According to r²SCAN+rVV10, C12H20O5 (space group C2) has an effective mass of electrons of 6.60 m_0.

At the r²SCAN level, BZO (BaZrO3) (space group R-3c) shows an effective mass of electrons of 0.56 m_0.

According to r²SCAN+rVV10, InGa2AlSe6 (space group C2/c) has an effective mass of electrons of 0.13 m_0.

At the r²SCAN level, VNd3O4Se3 (space group Pm) shows an effective mass of electrons of 2.50 m_0.

At the r²SCAN level, SnAs2O4 (space group P2_1/c) shows an effective mass of electrons of 1.20 m_0.

According to r²SCAN+D3(BJ), Ca2Al2Te5 (space group P-3m1) has an effective mass of electrons of 0.18 m_0.

According to r²SCAN+rVV10, SnAg2BaSe3S (space group P1) has an effective mass of electrons of 0.29 m_0.

According to r²SCAN, AmAlTeO6 (space group P-31c) has an effective mass of electrons of 20.00 m_0.

According to r²SCAN+rVV10, IrCaBr6 (space group C2/m) has an effective mass of electrons of 4.50 m_0.

According to r²SCAN, K2Au2Se3S (space group Amm2) has an effective mass of electrons of 0.66 m_0.

According to r²SCAN, ZnTl2KF5 (space group Immm) has an effective mass of electrons of 0.78 m_0.

According to r²SCAN+rVV10, Cd3Gd2Ba4S10 (space group Cmc2_1) has an effective mass of electrons of 0.56 m_0.

According to r²SCAN, Np2AgLi3S6 (space group C2/m) has an effective mass of electrons of 12.00 m_0.

At the GGA-PBEsol level, Zn2Cd3MgS6 (space group P3m1) shows an effective mass of electrons of 0.16 m_0.

According to TASK, Rb2LiAuH6 (space group I4/mmm) has an effective mass of electrons of 1.34 m_0.

At the LDA level, PbCd2Se2Te (space group P3m1) shows an effective mass of electrons of 0.16 m_0.